Task: estimate the GGA-PBEsol result for Rh5Co (P-3m1) (+0.5% biaxial strain parallel to (0001)) (remark: doubtful).
Answer: magnetocrystalline anisotropy K per atom (K > 0 for an easy axis) 0.019 meV/atom